First-principles data

Calculations on BaAuInSb (Cmcm, No. 63) with r2SCAN+rVV10 yield a magnetic moment per atom of 0.00 μB/atom.
With HSE06, we obtain for Ti2VO5 (Cmcm, No. 63) a Heyd–Scuseria–Ernzerhof (HSE06) energy gap Eg of 0.00 eV.
Calculations on CuAlS2 with Zn impurities at 10^17 cm⁻³, obtained under growth conditions of T = 950 °C, anion share 1 and Cu share 1 with r2SCAN yield a log10 of the solubility limit in cm⁻³ of 21.20 and a chemical potential excess over saturation of -1.04 eV.
Calculations on TiRhNiAl (P4mm, No. 99) with MACE-MPA-0 (machine-learned potential) yield a Hill-averaged shear modulus GH of 55.08 GPa, a VRH Young's modulus of 149.9 GPa, a stiffness matrix element C11 of 210.8 GPa, a stiffness matrix element C12 of 163.3 GPa, a stiffness matrix element C13 of 156.3 GPa and a stiffness matrix element C33 of 247.6 GPa.